Computed values

triclinic Ba<sub>2</sub>MgFe<sub>2</sub>B<sub>2</sub>P<sub>4</sub>O<sub>18</sub> in P1 | r²SCAN+U | electron occupation of the 3p subshell per phosphorus atom 1.0 | mean energy of the filled phosphorus 3p states measured from the valence band edge -7.12 eV | electron occupation of the 2p subshell per oxygen atom 5.0 | mean energy of the filled oxygen 2p states measured from the valence band edge -4.95 eV
tetragonal NaMnSb in P4/nmm | DFT (r2SCAN) | electron occupation of the 3d subshell per manganese atom 5.5 | mean energy of the filled manganese 3d states measured from the valence band edge -3.18 eV | electron occupation of the 5s subshell per antimony atom 1.7 | mean energy of the filled antimony 5s states measured from the valence band edge -9.16 eV | electron occupation of the 5p subshell per antimony atom 4.5 | mean energy of the filled antimony 5p states measured from the valence band edge -2.18 eV